Computed values

Task: estimate the DFT (r2SCAN) result for Gd4UN5 in I4/m.
Answer: absolute value of the spin moment μ$_{S}$ at the Gd site (SOC included) 6.91 μ_B and absolute value of the spin moment μ$_{S}$ at the U site (SOC included) 1.11 μ_B

Q: What does DFT (r2SCAN) give for monoclinic SrCu(TeO$_{3}$)$_{2}$ in C2/c, No. 15?
A: The rms displacement of Te along the a axis at 298 K is 0.108 Å, the rms displacement u$_{rms}$ of Te along [010] at T = 298 K is 0.093 Å, the rms displacement of Te along c at 298 K is 0.100 Å, the rms displacement of O along the a axis at 298 K is 0.141 Å, the rms displacement u$_{rms}$ of O along [010] at T = 298 K is 0.113 Å and the rms displacement of O along c at 298 K is 0.116 Å.

Q: What does DFT-PBEsol give for tetragonal Co$_{4}$Ga$_{3}$Sn in P4/mmm, No. 123 (+0.75% axial strain in the [100] direction)?
A: The N(E) within ~0.2 eV of E$_{F}$ is 0.683 states/eV per atom, the total energy per atom referenced to zero strain is 0.421 meV/atom and the uniaxial stress (tension positive) is 1.141 GPa.

Q: What does DFT (r2SCAN) give for tetragonal BaYPd$_{2}$ in P4/mmm, No. 123?
A: The Bader volume averaged over Ba sites is 26.7 Å³, the Bader volume averaged over Y sites is 15.4 Å³ and the Bader volume averaged over Pd sites is 28.8 Å³.